Calculated properties

Task: estimate the DFT (PBEsol) result for fluorite CdF2 [Fm-3m].
Answer: α_V/3 (300 K) 17.45 ppm/°C, average Grüneisen parameter at 300 K 2.026, heat capacity at 300 K under constant pressure 69.33 J/(mol K) and third-law entropy at 298.15 K 82.65 J/(mol K)
As measured, it has a linear thermal expansion coefficient of 19 10⁻⁶/K (fluorite), a Grüneisen parameter of 2.45, a heat capacity of 66.99 J/(mol K) (fluorite, 295 K) and a standard entropy of 77.4 J/(mol K) (single crystal, 298 K).

Q: What does PET-OMAD-S (machine-learned potential) give for rock-salt YS [Fm-3m, cubic]?
A: The α_V/3 (300 K) is 11.68 ppm/°C, the average Grüneisen parameter at 300 K is 1.812, the heat capacity at 300 K under constant pressure is 46.44 J/(mol K) and the third-law entropy at 298.15 K is 58.60 J/(mol K).

Q: What does DFT (PBEsol) give for α-Ti [P63/mmc]?
A: The α_V/3 (300 K) is 7.476 ppm/°C, the average Grüneisen parameter at 300 K is 1.112, the heat capacity at 300 K under constant pressure is 24.31 J/(mol K) and the third-law entropy at 298.15 K is 31.74 J/(mol K).
Experiment gives it a linear thermal expansion coefficient of 8.2 10⁻⁶/K (α, hcp, polycrystal, 293 to 573 K), a Grüneisen parameter of 1.2 (hcp, 293 K), a heat capacity of 25.3 J/(mol K) (α (hcp), 273 to 373 K) and a standard entropy of 30.63 J/(mol K) (298.15 K).

Task: estimate the DFT (PBEsol) result for stishovite (SiO₂).
Answer: α_V/3 (300 K) 4.184 ppm/°C, average Grüneisen parameter at 300 K 1.219, heat capacity at 300 K under constant pressure 42.33 J/(mol K) and third-law entropy at 298.15 K 24.723 J/(mol K)
Experiment gives SiO2 (P42/mnm) a linear thermal expansion coefficient of 8 10⁻⁶/K (stishovite, along a, 291 to 773 K), a Grüneisen parameter of 1.35 (stishovite, 298 K), a heat capacity of 42.2 J/(mol K) (stishovite, 298 K, assessed from experimental data) and a standard entropy of 6.13 cal/(mol K) (stishovite, 298 K).

Q: What does DFT (PBEsol) give for zinc-blende InSb [F-43m]?
A: The α_V/3 (300 K) is 5.148 ppm/°C, the average Grüneisen parameter at 300 K is 0.571, the heat capacity at 300 K under constant pressure is 48.50 J/(mol K) and the third-law entropy at 298.15 K is 88.80 J/(mol K).
Measurements on it find a linear thermal expansion coefficient of 4.8 10⁻⁶/K (273 K), a Grüneisen parameter of 0.56 (high-temperature value, thermal expansion), a heat capacity of 49.2 J/(mol K) (zincblende, 300 K) and a standard entropy of 86.2 J/(mol K) (zincblende, 298 K).

Task: estimate the PET-OMAD-S (machine-learned potential) result for SrCaMo₂O₈ [I-4, tetragonal].
Answer: α_V/3 (300 K) 14.82 ppm/°C, average Grüneisen parameter at 300 K 1.403, heat capacity at 300 K under constant pressure 234.4 J/(mol K) and third-law entropy at 298.15 K 264.2 J/(mol K)

Q: What does DFT (PBEsol) give for Cu₃In₂RhO₆ [C2/m, monoclinic]?
A: The α_V/3 (300 K) is 3.744 ppm/°C, the average Grüneisen parameter at 300 K is 0.617, the heat capacity at 300 K under constant pressure is 236.4 J/(mol K) and the third-law entropy at 298.15 K is 272.9 J/(mol K).

Task: estimate the r2SCAN meta-GGA result for Cu₂AgAl₃O₆ [C2/m, monoclinic].
Answer: α_V/3 (300 K) 6.573 ppm/°C, average Grüneisen parameter at 300 K 1.222, heat capacity at 300 K under constant pressure 214.3 J/(mol K) and third-law entropy at 298.15 K 198.1 J/(mol K)